First-principles data

According to DFT-r2SCAN, tetragonal Co2Sc3B2N3 in I4/mmm, #139 has a mean Bader atomic volume of cobalt of 10.9 Å^3, a mean Bader atomic volume of scandium of 9.0 Å^3, a mean Bader atomic volume of boron of 6.2 Å^3 and a mean Bader atomic volume of nitrogen of 13.8 Å^3.
At the DFT-r2SCAN level, YSeF in P63/mmc shows a mean Bader atomic volume of yttrium of 14.1 Å^3, a mean Bader atomic volume of selenium of 36.4 Å^3 and a mean Bader atomic volume of fluorine of 13.7 Å^3.
According to DFT-r2SCAN, Pt4Zn3In in I4/mmm has a mean Bader atomic volume of platinum of 18.8 Å^3, a mean Bader atomic volume of zinc of 10.4 Å^3 and a mean Bader atomic volume of indium of 13.6 Å^3.
At the r2SCAN+U level, triclinic Cu2CoF6 in P-1, #2 shows a mean Bader atomic volume of copper of 9.5 Å^3, a mean Bader atomic volume of cobalt of 9.3 Å^3 and a mean Bader atomic volume of fluorine of 12.8 Å^3.
At the DFT-r2SCAN level, tetragonal TiNiRh4Zn2 in P4/mmm, #123 shows a mean Bader atomic volume of titanium of 8.8 Å^3, a mean Bader atomic volume of nickel of 10.7 Å^3, a mean Bader atomic volume of rhodium of 16.5 Å^3 and a mean Bader atomic volume of zinc of 10.6 Å^3.
At the DFT-r2SCAN level, YOsGeSi in P21/m shows a mean Bader atomic volume of yttrium of 15.8 Å^3, a mean Bader atomic volume of osmium of 23.8 Å^3, a mean Bader atomic volume of germanium of 24.0 Å^3 and a mean Bader atomic volume of silicon of 10.4 Å^3.
At the DFT-r2SCAN level, orthorhombic Sc6SnS4 in Cmcm, #63 shows a mean Bader atomic volume of scandium of 12.5 Å^3, a mean Bader atomic volume of tin of 39.5 Å^3 and a mean Bader atomic volume of sulfur of 24.8 Å^3.
According to DFT-r2SCAN, orthorhombic ZrSn in Pnma, #62 has a mean Bader atomic volume of zirconium of 17.5 Å^3 and a mean Bader atomic volume of tin of 28.5 Å^3.
At the DFT-r2SCAN level, tetragonal Zr4Pt2O in I4/mmm, #139 shows a mean Bader atomic volume of zirconium of 14.3 Å^3, a mean Bader atomic volume of platinum of 31.2 Å^3 and a mean Bader atomic volume of oxygen of 10.4 Å^3.
According to r2SCAN+rVV10, Ca2RhGa in R3m has a mean Bader atomic volume of calcium of 25.4 Å^3, a mean Bader atomic volume of rhodium of 37.6 Å^3 and a mean Bader atomic volume of gallium of 23.9 Å^3.
At the r2SCAN+rVV10 level, orthorhombic Na2SrBr4 in Imma, #74 shows a mean Bader atomic volume of sodium of 10.2 Å^3, a mean Bader atomic volume of strontium of 19.4 Å^3 and a mean Bader atomic volume of bromine of 46.6 Å^3.
At the r2SCAN+U level, tetragonal Mg30ZnCoO32 in P4/mmm, #123 shows a mean Bader atomic volume of magnesium of 4.5 Å^3, a mean Bader atomic volume of zinc of 8.5 Å^3, a mean Bader atomic volume of cobalt of 8.9 Å^3 and a mean Bader atomic volume of oxygen of 13.9 Å^3.
According to DFT-r2SCAN, Co5Ni6Pt in Cmmm has a mean Bader atomic volume of cobalt of 10.4 Å^3, a mean Bader atomic volume of nickel of 10.7 Å^3 and a mean Bader atomic volume of platinum of 16.6 Å^3.
At the r2SCAN+rVV10 level, monoclinic K5InBr6 in C2/m, #12 shows a mean Bader atomic volume of potassium of 21.9 Å^3, a mean Bader atomic volume of indium of 32.4 Å^3 and a mean Bader atomic volume of bromine of 46.5 Å^3.
According to DFT-r2SCAN, monoclinic SrNpN3 in C2/m, #12 has a mean Bader atomic volume of strontium of 17.0 Å^3, a mean Bader atomic volume of neptunium of 14.2 Å^3 and a mean Bader atomic volume of nitrogen of 14.4 Å^3.
According to r2SCAN+U+rVV10, trigonal Co3Si2O5(OH)4 in P31m, #157 has a mean Bader atomic volume of cobalt of 8.9 Å^3, a mean Bader atomic volume of hydrogen of 2.7 Å^3, a mean Bader atomic volume of silicon of 2.8 Å^3 and a mean Bader atomic volume of oxygen of 14.8 Å^3.
At the r2SCAN+rVV10 level, Ba4SrBr10 in I4/m shows a mean Bader atomic volume of barium of 27.5 Å^3, a mean Bader atomic volume of strontium of 20.2 Å^3 and a mean Bader atomic volume of bromine of 39.7 Å^3.
According to DFT-r2SCAN, Sc2InO in Cmcm has a mean Bader atomic volume of scandium of 11.8 Å^3, a mean Bader atomic volume of indium of 34.0 Å^3 and a mean Bader atomic volume of oxygen of 12.4 Å^3.
At the DFT-r2SCAN level, monoclinic KNaTiO3 in C2/c, #15 shows a mean Bader atomic volume of potassium of 19.3 Å^3, a mean Bader atomic volume of sodium of 8.1 Å^3, a mean Bader atomic volume of titanium of 7.6 Å^3 and a mean Bader atomic volume of oxygen of 16.8 Å^3.
At the r2SCAN+rVV10 level, Ra4SeS3 in Cmmm shows a mean Bader atomic volume of radium of 32.7 Å^3, a mean Bader atomic volume of selenium of 43.5 Å^3 and a mean Bader atomic volume of sulfur of 39.5 Å^3.
At the DFT-r2SCAN level, orthorhombic Ta2PtAl in Immm, #71 shows a mean Bader atomic volume of tantalum of 15.7 Å^3, a mean Bader atomic volume of platinum of 24.3 Å^3 and a mean Bader atomic volume of aluminum of 8.9 Å^3.
According to r2SCAN+rVV10, rhombohedral SnGe7Te8 in R3m, #160 has a mean Bader atomic volume of tin of 24.7 Å^3, a mean Bader atomic volume of germanium of 21.3 Å^3 and a mean Bader atomic volume of tellurium of 34.1 Å^3.
At the DFT-r2SCAN level, NaAlB14 in Imma shows a mean Bader atomic volume of sodium of 7.5 Å^3, a mean Bader atomic volume of aluminum of 3.7 Å^3 and a mean Bader atomic volume of boron of 8.1 Å^3.
According to r2SCAN+rVV10, rhombohedral Ag2PbSnBr6 in R-3, #148 has a mean Bader atomic volume of silver of 19.9 Å^3, a mean Bader atomic volume of lead of 24.8 Å^3, a mean Bader atomic volume of tin of 22.9 Å^3 and a mean Bader atomic volume of bromine of 36.3 Å^3.